Computed values

Calculations on orthorhombic STO (space group Amm2, #38) with PBE yield a volume of the conventional unit cell of 123.3 Å³ and a number of formula units Z of 2.
With r2SCAN, we obtain for OsB (space group P-6m2) a volume of the conventional unit cell (Z = 1) of 20.64 Å³ and a volume per atom of 10.32 Å³.
Calculations on orthorhombic BaSrNbTiO₆ (space group Pmmm, #47) with MACE-MPA-0 (machine-learned potential) yield a volume of the conventional unit cell (Z = 1) of 133.7 Å³.
Calculations on rhombohedral La₃Rh₇Pd₂ (space group R3̄m, #166) with r2SCAN yield a volume of the conventional unit cell (hexagonal axes) of 657.0 Å³ and a number of atoms in the cell of 36.
With PBEsol, we obtain for tetragonal Co₂NiSi₆ (space group I4/mmm, #139) a volume of the conventional unit cell (Z = 2) of 226.6 Å³.
Calculations on hexagonal HfMo₂N₃ (space group P6₃/mmc, #194) with SevenNet-l3i5 (machine-learned potential) yield a volume of the conventional unit cell (Z = 2) of 131.5 Å³ and a volume per atom of 10.96 Å³.
With r2SCAN0, we obtain for monoclinic lutetia (space group C2/m, #12) a volume of the conventional unit cell (20 atoms) of 257.4 Å³ and a volume per atom of 12.87 Å³.
Calculations on cubic LiPtInPb (space group F4̄3m, #216) with PBEsol yield a volume of the conventional unit cell (Z = 4) of 301.6 Å³.